DFT results

With GGA-PBEsol, we obtain for Y3PS2 (P-3m1) a unit cell volume of 125.6 Å³ and a number of atoms in the cell of 6.
Calculations on TmDyNa2Se4 (P2/m) with r²SCAN+rVV10 yield a unit cell volume (Z = 1) of 197.4 Å³.
With r²SCAN-L, we obtain for Be17Nb2 (R-3m) a unit cell volume (hexagonal axes, 57 atoms) of 500.5 Å³ and a volume per atom of 8.780 Å³.
With r²SCAN, we obtain for Ni3Pt6InSn2Sb6 (Cmcm) a unit cell volume (Z = 4) of 1393 Å³.
With GGA-PBE, we obtain for hexagonal zinc telluride (P6_3mc) a unit cell volume (4 atoms) of 118.1 Å³ and a volume per atom of 29.53 Å³.
Calculations on In3Y5Ca (P6_3/mcm) with r²SCAN yield a unit cell volume of 515.3 Å³ and a number of atoms in the cell of 18.
Calculations on TaLi2SbO6 (P2/c) with r²SCAN yield a unit cell volume (20 atoms) of 219.2 Å³ and a volume per atom of 10.96 Å³.
With HSE, we obtain for Ti4VN4 (I4/m) a unit cell volume (Z = 2) of 179.4 Å³.
With r²SCAN, we obtain for ZnCdMg2Te4 (P-4m2) a unit cell volume of 262.5 Å³, a number of atoms in the cell of 8 and a volume per atom of 32.82 Å³.
With SevenNet-0 (machine-learned potential), we obtain for Si5C (I-4m2) a unit cell volume of 193.8 Å³ and a number of formula units Z of 2.
With r²SCAN, we obtain for Pb2Be2KRb3 (Pm) a unit cell volume of 295.5 Å³ and a number of formula units Z of 1.
With r²SCAN, we obtain for Ni2TcB2 (Imm2) a unit cell volume of 91.80 Å³ and a number of atoms in the cell of 10.
With HSEsol, we obtain for BiK3Cl6 (P2_1/c) a unit cell volume (20 atoms) of 624.6 Å³ and a volume per atom of 31.23 Å³.
Calculations on AlB7N8 (Amm2) with rev-vdW-DF2 yield a unit cell volume of 299.0 Å³, a number of atoms in the cell of 32 and a volume per atom of 9.343 Å³.
Calculations on Au5CuNi2 (P2/m) with PET-OMat-S (machine-learned potential) yield a unit cell volume of 124.4 Å³ and a number of formula units Z of 1.
With r²SCAN, we obtain for NaKAsH (P3m1) a unit cell volume of 98.75 Å³ and a number of atoms in the cell of 4.
With GGA-PBEsol, we obtain for TiNb4C4 (I4/m) a unit cell volume of 215.5 Å³, a number of formula units Z of 2 and a volume per atom of 11.97 Å³.
Calculations on AlIrSrBa (Cm) with SG4 yield a unit cell volume (Z = 2) of 270.5 Å³.
With GGA-PBEsol, we obtain for CdCu4Zr (F-43m) a unit cell volume (24 atoms) of 336.6 Å³.
Calculations on Rb3BiS4 (I-43m) with MACE-MPA-0+D3(BJ) (machine-learned potential) yield a unit cell volume (Z = 2) of 505.9 Å³.
Calculations on Zn2Au3Cu3Ba8 (P1) with r²SCAN+D3(BJ)-ATM yield a unit cell volume of 530.8 Å³ and a number of atoms in the cell of 16.
Calculations on AuCu3-type Pd3Sc with GGA-PBE yield a unit cell volume of 64.32 Å³ and a number of formula units Z of 1.
Calculations on Ag2IrBr4F2 (C2/m) with r²SCAN+rVV10 yield a unit cell volume (Z = 2) of 393.3 Å³.
Calculations on SrBa3O4 (Pm-3m) with rigid-ion Morse (force field) yield a unit cell volume of 159.6 Å³ and a number of atoms in the cell of 8.
Calculations on SrPbV2O8 (P-3) with r²SCAN yield a unit cell volume (Z = 1) of 188.7 Å³.
With SevenNet-l3i5 (machine-learned potential), we obtain for GeSi4 (Cm) a unit cell volume of 420.8 Å³, a number of formula units Z of 4 and a volume per atom of 21.04 Å³.
Calculations on Ga4P2AsSb (P-42m) with r²SCAN yield a unit cell volume of 182.8 Å³ and a number of formula units Z of 1.
With PBE+D3(BJ), we obtain for zinc-blende ZnSe (F-43m) a unit cell volume of 181.1 Å³ and a number of atoms in the cell of 8.
With MACE-MPA-0 (machine-learned potential), we obtain for C14 Laves phase Mg2Yb a unit cell volume of 336.0 Å³ and a number of formula units Z of 4.
Calculations on Li5SbO5 (C2/m) with GGA-PBEsol yield a unit cell volume of 214.1 Å³ and a number of atoms in the cell of 22.
With r²SCAN, we obtain for MgHf2Pt3 (Imma) a unit cell volume of 430.6 Å³, a number of atoms in the cell of 24 and a volume per atom of 17.94 Å³.
With r²SCAN+D3(BJ), we obtain for MoWAs2Br2 (P3m1) a unit cell volume of 122.6 Å³, a number of formula units Z of 1 and a volume per atom of 20.44 Å³.